DFT results

[r2SCAN with HSE06 band edges] rhombohedral Ba2BiSbO6 (R-3), substitutional nitrogen on the oxygen site: zero phonon line (electron capture at charge 0) = 2.10 eV, relaxation energy (electron capture at charge 0) = 0.54 eV, mean phonon energy (electron capture at charge 0) = 65 meV, lower bound on the Huang Rhys factor (electron capture at charge 0) = 8.2, classical barrier to nonradiative capture (electron capture at charge 0) = 1.14 eV, emission peak if radiative (electron capture at charge 0) = 1.56 eV
[r2SCAN+rVV10 with HSE06 band edges] beta-zirconium nitride bromide, zirconium self-interstitial (remark: further charges may be stable): zero phonon line (electron capture at charge +4) = 1.48 eV, relaxation energy (electron capture at charge +4) = 0.28 eV, mean phonon energy (electron capture at charge +4) = 27 meV, lower bound on the Huang Rhys factor (electron capture at charge +4) = 10.2, classical barrier to nonradiative capture (electron capture at charge +4) = 1.31 eV, emission peak if radiative (electron capture at charge +4) = 1.20 eV
[r2SCAN+rVV10 with HSE06 band edges] rhombohedral Ba2SeS (R-3m), substitutional nitrogen on the selenium site: zero phonon line (hole capture at charge -1) = 1.81 eV, relaxation energy (hole capture at charge -1) = 0.65 eV, mean phonon energy (hole capture at charge -1) = 16 meV, lower bound on the Huang Rhys factor (hole capture at charge -1) = 41.0, classical barrier to nonradiative capture (hole capture at charge -1) = 0.51 eV, emission peak if radiative (hole capture at charge -1) = 1.16 eV
[r2SCAN with HSE06 band edges] SrGa2O4 (P21), Eu on Sr's site, site 2a at 0.2 0 0.04: zero phonon line (hole capture at charge 0) = 2.97 eV, relaxation energy (hole capture at charge 0) = 0.71 eV, mean phonon energy (hole capture at charge 0) = 54 meV, lower bound on the Huang Rhys factor (hole capture at charge 0) = 13.2, classical barrier to nonradiative capture (hole capture at charge 0) = 1.79 eV, emission peak if radiative (hole capture at charge 0) = 2.26 eV
[r2SCAN with HSE06 band edges] Ga2Si2O7 (P21/c), Ga on Si's site (remark: further charges may be stable): zero phonon line (electron capture at charge 0) = 4.22 eV, relaxation energy (electron capture at charge 0) = 1.40 eV, mean phonon energy (electron capture at charge 0) = 62 meV, lower bound on the Huang Rhys factor (electron capture at charge 0) = 22.7, classical barrier to nonradiative capture (electron capture at charge 0) = 1.41 eV, emission peak if radiative (electron capture at charge 0) = 2.81 eV
[r2SCAN with HSE06 band edges] Al2Sn(BO3)2F2 (I41/amd), N on O's site, site 16h at 0 0.01 0.88 (remark: further charges may be stable): zero phonon line (electron capture at charge 0) = 3.16 eV, relaxation energy (electron capture at charge 0) = 1.80 eV, mean phonon energy (electron capture at charge 0) = 80 meV, classical barrier to nonradiative capture (electron capture at charge 0) = 0.26 eV, emission peak if radiative (electron capture at charge 0) = 1.36 eV, emission width at 300 K (electron capture at charge 0) = 0.93 eV
[r2SCAN with HSE06 band edges] H-LaBO3 (P21/m), Ge on B's site: zero phonon line (electron capture at charge +1) = 3.23 eV, classical barrier to nonradiative capture (electron capture at charge +1) = 0.01 eV
[r2SCAN+rVV10 with HSE06 band edges] monoclinic TaOI2 (C2/m), substitutional chlorine on the oxygen site (remark: further charges may be stable): zero phonon line (hole capture at charge 0) = 1.35 eV, relaxation energy (hole capture at charge 0) = 0.26 eV, mean phonon energy (hole capture at charge 0) = 23 meV, lower bound on the Huang Rhys factor (hole capture at charge 0) = 11.2, emission peak if radiative (hole capture at charge 0) = 1.09 eV
[r2SCAN with HSE06 band edges] tetragonal CaMg3SiN4 (I41/a), substitutional samarium on the calcium site (remark: further charges may be stable): zero phonon line (hole capture at charge 0) = 3.18 eV, relaxation energy (hole capture at charge 0) = 0.67 eV, mean phonon energy (hole capture at charge 0) = 56 meV, lower bound on the Huang Rhys factor (hole capture at charge 0) = 12.1, classical barrier to nonradiative capture (hole capture at charge 0) = 2.33 eV, emission peak if radiative (hole capture at charge 0) = 2.50 eV
[r2SCAN+rVV10 with HSE06 band edges] ZnAl2Te4 (I-4), Te on Zn's site: zero phonon line (hole capture at charge -1) = 1.49 eV, relaxation energy (hole capture at charge -1) = 0.67 eV, mean phonon energy (hole capture at charge -1) = 13 meV, classical barrier to nonradiative capture (hole capture at charge -1) = 0.25 eV, emission peak if radiative (hole capture at charge -1) = 0.82 eV, emission width at 300 K (hole capture at charge -1) = 0.44 eV
[r2SCAN with HSE06 band edges] trigonal strontium magnesium hydride (Sr2MgH6) (P-3m1), substitutional copper on the magnesium site (remark: further charges may be stable): zero phonon line (hole capture at charge -1) = 1.94 eV, relaxation energy (hole capture at charge -1) = 0.81 eV, mean phonon energy (hole capture at charge -1) = 100 meV, lower bound on the Huang Rhys factor (hole capture at charge -1) = 8.1, classical barrier to nonradiative capture (hole capture at charge -1) = 0.39 eV, emission peak if radiative (hole capture at charge -1) = 1.13 eV
[r2SCAN+rVV10 with HSE06 band edges] trigonal palladium thiophosphate (Pd3P2S8) (P-3m1), substitutional vanadium on the palladium site: zero phonon line (hole capture at charge 0) = 1.47 eV, relaxation energy (hole capture at charge 0) = 0.27 eV, mean phonon energy (hole capture at charge 0) = 31 meV, lower bound on the Huang Rhys factor (hole capture at charge 0) = 8.9, classical barrier to nonradiative capture (hole capture at charge 0) = 1.32 eV, emission peak if radiative (hole capture at charge 0) = 1.20 eV
[r2SCAN+rVV10 with HSE06 band edges] tetragonal silver indium gallium selenide (Ag2InGaSe4) (I-4), substitutional manganese on the gallium site (remark: further charges may be stable): zero phonon line (electron capture at charge 0) = 0.62 eV, relaxation energy (electron capture at charge 0) = 0.12 eV, emission peak if radiative (electron capture at charge 0) = 0.50 eV, emission width at 300 K (electron capture at charge 0) = 0.18 eV
[r2SCAN with HSE06 band edges] chalcopyrite CdSiAs2 (I-42d), As vacancy: zero phonon line (electron capture at charge 0) = 0.95 eV, relaxation energy (electron capture at charge 0) = 0.16 eV, mean phonon energy (electron capture at charge 0) = 31 meV, lower bound on the Huang Rhys factor (electron capture at charge 0) = 5.1, classical barrier to nonradiative capture (electron capture at charge 0) = 0.97 eV, emission peak if radiative (electron capture at charge 0) = 0.79 eV
[DD-RSH-CAM] wurtzite gallium nitride (P63mc), substitutional sodium on the gallium site: zero phonon line (electron capture at charge -1) = 1.84 eV, relaxation energy (electron capture at charge -1) = 0.62 eV, mean phonon energy (electron capture at charge -1) = 58 meV, lower bound on the Huang Rhys factor (electron capture at charge -1) = 10.8, classical barrier to nonradiative capture (electron capture at charge -1) = 0.59 eV, emission peak if radiative (electron capture at charge -1) = 1.21 eV
[r2SCAN+rVV10 with HSE06 band edges] 3R-gallium selenide, vacant gallium site, on the 3a site, fractional coordinates 0, 0, 0.1 (remark: further charges may be stable): zero phonon line (hole capture at charge -2) = 1.47 eV, relaxation energy (hole capture at charge -2) = 0.31 eV, mean phonon energy (hole capture at charge -2) = 11 meV, lower bound on the Huang Rhys factor (hole capture at charge -2) = 29.7, classical barrier to nonradiative capture (hole capture at charge -2) = 1.07 eV, emission peak if radiative (hole capture at charge -2) = 1.16 eV
[r2SCAN with HSE06 band edges] sinoite (disilicon dinitride oxide), substitutional gallium on the silicon site (remark: further charges may be stable): zero phonon line (electron capture at charge 0) = 5.18 eV, relaxation energy (electron capture at charge 0) = 0.99 eV, mean phonon energy (electron capture at charge 0) = 92 meV, lower bound on the Huang Rhys factor (electron capture at charge 0) = 10.8, classical barrier to nonradiative capture (electron capture at charge 0) = 4.42 eV, emission peak if radiative (electron capture at charge 0) = 4.19 eV
[r2SCAN with HSE06 band edges] Ba2Si3O8 (P21/c), O vacancy, site 4e at 0.23 0.23 0.48 (remark: further charges may be stable): zero phonon line (electron capture at charge +1) = 3.22 eV, relaxation energy (electron capture at charge +1) = 1.40 eV, mean phonon energy (electron capture at charge +1) = 68 meV, lower bound on the Huang Rhys factor (electron capture at charge +1) = 20.7, classical barrier to nonradiative capture (electron capture at charge +1) = 0.59 eV, emission peak if radiative (electron capture at charge +1) = 1.82 eV
[r2SCAN with HSE06 band edges] tetragonal silver gallium sulfide, sulfur-on-gallium antisite defect: zero phonon line (electron capture at charge 0) = 1.13 eV, relaxation energy (electron capture at charge 0) = 0.23 eV, mean phonon energy (electron capture at charge 0) = 29 meV, classical barrier to nonradiative capture (electron capture at charge 0) = 0.91 eV, emission peak if radiative (electron capture at charge 0) = 0.91 eV, emission width at 300 K (electron capture at charge 0) = 0.27 eV
[r2SCAN with HSE06 band edges] orthorhombic magnesium tungsten nitride (Mg3WN4) (Pmn21), substitutional praseodymium on the magnesium site, on the 2a site, fractional coordinates 0, 0.16, 0: zero phonon line (hole capture at charge 0) = 3.75 eV, relaxation energy (hole capture at charge 0) = 0.55 eV, mean phonon energy (hole capture at charge 0) = 70 meV, lower bound on the Huang Rhys factor (hole capture at charge 0) = 7.9, classical barrier to nonradiative capture (hole capture at charge 0) = 4.65 eV, emission peak if radiative (hole capture at charge 0) = 3.20 eV
[r2SCAN+rVV10 with HSE06 band edges] VO(PO4) (P4/n), interstitial H (remark: further charges may be stable): zero phonon line (hole capture at charge 0) = 2.13 eV, relaxation energy (hole capture at charge 0) = 0.71 eV, mean phonon energy (hole capture at charge 0) = 107 meV, lower bound on the Huang Rhys factor (hole capture at charge 0) = 6.6, classical barrier to nonradiative capture (hole capture at charge 0) = 0.70 eV, emission peak if radiative (hole capture at charge 0) = 1.41 eV
[r2SCAN with HSE06 band edges] xenotime erbium phosphate, substitutional nitrogen on the oxygen site: zero phonon line (electron capture at charge 0) = 5.20 eV, relaxation energy (electron capture at charge 0) = 1.20 eV, mean phonon energy (electron capture at charge 0) = 79 meV, lower bound on the Huang Rhys factor (electron capture at charge 0) = 15.1, emission peak if radiative (electron capture at charge 0) = 4.00 eV
[r2SCAN with HSE06 band edges] double perovskite Ba2ScSbO6, substitutional nitrogen on the oxygen site: zero phonon line (electron capture at charge 0) = 3.16 eV
[r2SCAN with HSE06 band edges] Sr2Zr3O8 (C2/m), Al on Zr's site, site 2a at 0 0 0 (remark: further charges may be stable): zero phonon line (electron capture at charge 0) = 4.10 eV, relaxation energy (electron capture at charge 0) = 1.41 eV, mean phonon energy (electron capture at charge 0) = 60 meV, lower bound on the Huang Rhys factor (electron capture at charge 0) = 23.5, emission peak if radiative (electron capture at charge 0) = 2.68 eV
[r2SCAN with HSE06 band edges] cubic gallium aluminum phosphide (Ga3AlP4) (P-43m), substitutional oxygen on the phosphorus site: zero phonon line (hole capture at charge 0) = 1.25 eV, emission peak if radiative (hole capture at charge 0) = 0.92 eV
[r2SCAN with HSE06 band edges] triclinic silver dimolybdate (Ag2Mo2O7) (P-1), substitutional strontium on the silver site, crystallographic site 2i, (x, y, z) = (0.23, 0.73, 0.54) (remark: further charges may be stable): zero phonon line (hole capture at charge 0) = 2.52 eV, relaxation energy (hole capture at charge 0) = 0.57 eV, mean phonon energy (hole capture at charge 0) = 73 meV, classical barrier to nonradiative capture (hole capture at charge 0) = 1.68 eV, emission peak if radiative (hole capture at charge 0) = 1.95 eV, emission width at 300 K (hole capture at charge 0) = 0.51 eV
[r2SCAN+rVV10 with HSE06 band edges] Cd3BeTe4 (P-43m), Te vacancy: zero phonon line (hole capture at charge -2) = 1.47 eV, relaxation energy (hole capture at charge -2) = 0.23 eV, emission peak if radiative (hole capture at charge -2) = 1.24 eV, emission width at 300 K (hole capture at charge -2) = 0.27 eV
[r2SCAN with HSE06 band edges] brannerite-type zinc metavanadate, substitutional fluorine on the oxygen site, crystallographic site 4i, (x, y, z) = (0.35, 0, 0.89): zero phonon line (hole capture at charge 0) = 2.37 eV, relaxation energy (hole capture at charge 0) = 0.45 eV, mean phonon energy (hole capture at charge 0) = 95 meV, lower bound on the Huang Rhys factor (hole capture at charge 0) = 4.7, classical barrier to nonradiative capture (hole capture at charge 0) = 2.07 eV, emission peak if radiative (hole capture at charge 0) = 1.92 eV
[r2SCAN with HSE06 band edges] hexagonal monosodium phosphoramidate (NaPO3NH3) (P63), nitrogen self-interstitial: zero phonon line (hole capture at charge -1) = 3.67 eV, relaxation energy (hole capture at charge -1) = 2.14 eV, mean phonon energy (hole capture at charge -1) = 83 meV, lower bound on the Huang Rhys factor (hole capture at charge -1) = 25.9, classical barrier to nonradiative capture (hole capture at charge -1) = 0.27 eV, emission peak if radiative (hole capture at charge -1) = 1.53 eV
[r2SCAN with HSE06 band edges] Ag2SeO3 (P21/c), Cl on O's site, site 4e at 0.27 0.53 0.31: zero phonon line (hole capture at charge 0) = 1.69 eV, relaxation energy (hole capture at charge 0) = 0.82 eV, mean phonon energy (hole capture at charge 0) = 23 meV, classical barrier to nonradiative capture (hole capture at charge 0) = 0.23 eV, emission peak if radiative (hole capture at charge 0) = 0.87 eV, emission width at 300 K (hole capture at charge 0) = 0.50 eV
[r2SCAN+rVV10 with HSE06 band edges] rhombohedral CdIn4As4Se (R3m), substitutional chromium on the indium site, on the 3a site, fractional coordinates 0, 0, 0.4: zero phonon line (hole capture at charge 0) = 0.23 eV, relaxation energy (hole capture at charge 0) = 0.17 eV, mean phonon energy (hole capture at charge 0) = 19 meV, lower bound on the Huang Rhys factor (hole capture at charge 0) = 9.1, classical barrier to nonradiative capture (hole capture at charge 0) = 0.00 eV
[r2SCAN with HSE06 band edges] monoclinic TlAlGeS3 (P21/m), vacant sulfur site, at (0.64, 0.25, 0.4) on a 2e lattice site (remark: further charges may be stable): zero phonon line (electron capture at charge +1) = 0.71 eV, relaxation energy (electron capture at charge +1) = 0.30 eV, mean phonon energy (electron capture at charge +1) = 23 meV, lower bound on the Huang Rhys factor (electron capture at charge +1) = 12.8, classical barrier to nonradiative capture (electron capture at charge +1) = 0.14 eV, emission peak if radiative (electron capture at charge +1) = 0.41 eV